{"compound": "La6Ag2In", "space_group": "Immm, No. 71", "method": "r2SCAN", "La 5d partial density of states at the Fermi level per eV per La atom": 1.38, "La 4f partial density of states at the Fermi level per eV per La atom": 0.13, "Ag 4d partial density of states at the Fermi level per eV per Ag atom": 0.074, "In 5s partial density of states at the Fermi level per eV per In atom": 0.044, "In 5p partial density of states at the Fermi level per eV per In atom": 0.47}
{"compound": "Zr6IrPd5", "space_group": "Immm, No. 71", "method": "r2SCAN", "imaginary part of the dielectric constant due to interband transitions at 3 eV": 7.2, "imaginary part of the dielectric constant due to interband transitions at 5 eV": 12}
{"compound": "RbKMnCl4", "space_group": "P21/m, No. 11", "method": "r²SCAN+U+rVV10 shifted to the HSE06 gap", "refractive index in the long-wavelength limit": 1.61, "electronic dielectric constant": 2.60, "589 nm refractive index": 1.63, "zero-frequency electronic birefringence Δn(0)": 0.015, "birefringence at 589 nm": 0.016, "Abbe number Vd": 44}
{"compound": "KCaPuBr6", "space_group": "P-31c", "method": "r²SCAN+rVV10", "magnitude of the Pu spin magnetic moment with spin-orbit coupling [μ_B]": 4.64}
{"compound": "K2AuP", "space_group": "Cmcm, No. 63", "system": "holes", "method": "r²SCAN + SOC", "remark": "The undoped crystal's own electrons and holes change the coefficient by 10 μV/K or more up to 10¹⁹ per cm³ at 900 K, and the second set's often at heavier doping and lower temperature too. Those values hang on the gap, and on giving electrons and holes the same relaxation time. r2SCAN usually makes a gap too narrow. HSE06 gives these bands a gap of 1.41 eV", "S at carrier concentration 1e+18 cm⁻³ and T = 300 K [μV/K]": 653, "S at carrier concentration 1e+19 cm⁻³ and T = 300 K [μV/K]": 456, "S at carrier concentration 1e+20 cm⁻³ and T = 300 K [μV/K]": 265, "S at carrier concentration 1e+21 cm⁻³ and T = 300 K [μV/K]": 103}
{"compound": "BaGa2UI8", "space_group": "P2/m, No. 10", "method": "r²SCAN+U", "U–I nearest-neighbor distance [Å]": 2.97, "Ga–I nearest-neighbor distance [Å]": 3.06, "Ba–I nearest-neighbor distance [Å]": 3.42}
{"compound": "calcite-type aluminum orthoborate", "method": "BSE on r²SCAN", "O K-edge XLD [Mb]": 2.73, "E_CBM − E_peak for the first O K-edge XANES peak (BSE) [eV]": 2.7}
{"compound": "RbErCdBr6", "space_group": "P-31c, No. 163", "method": "HSE06", "remark": "4f levels left out", "theoretical E_gap [eV]": 4.69}
{"compound": "NaTlI2", "space_group": "R3m, No. 160", "method": "r2SCAN", "static dielectric constant ε0": 12.7}
{"compound": "Sc2FeRuIn2", "space_group": "Amm2, No. 38", "system": "uniaxial [100] strain of +3.6%", "method": "MACE-MPA-0 (machine-learned potential)", "softest optical mode frequency at q = 0 (negative if unstable) [cm-1]": 73.71}
{"compound": "SiO2 (silica)", "space_group": "P21, No. 4", "method": "HSE06+BSE", "ground-state direct-exciton binding energy [eV]": 1.316, "refractive index at λ = 589 nm from the Bethe–Salpeter equation": 1.538, "lab value": "SiO2 (quartz): refractive index 1.544 (at 589 nm, uniaxial crystal); SiO2 (α-quartz, P3121): exciton binding energy 0.6 eV (single crystal, approximate, absorption edge minus first exciton peak)"}
{"compound": "Zn2OS", "space_group": "R3m, No. 160", "method": "r²SCAN+rVV10", "magnetic moment [μB/atom]": 0.00}
{"compound": "Sc9Mg5Ni4", "space_group": "P4/mmm, No. 123", "method": "r2SCAN", "electronic density of states at the Fermi level N(EF) [per eV per atom]": 0.76}
{"compound": "BiInGa2S6", "space_group": "C2/c", "method": "r2SCAN", "max. phonon frequency [cm-1]": 397, "maximum ωLO(Γ) [cm-1]": 397, "average phonon wavenumber [cm-1]": 193, "Debye temperature from the mean phonon frequency [K]": 369, "largest gap in the vibrational density of states (VDOS) [cm-1]": 9, "zero-point energy [meV per atom]": 35.8}
{"compound": "NiCuAl2", "space_group": "P4/mmm, No. 123", "method": "r2SCAN", "remark": "without LO-TO splitting", "highest-frequency Γ mode without LO–TO splitting [cm-1]": 359}
{"compound": "La2PtSi", "space_group": "Amm2, No. 38", "method": "r2SCAN", "electronic density of states at the Fermi level N(EF) [per eV per atom]": 0.45}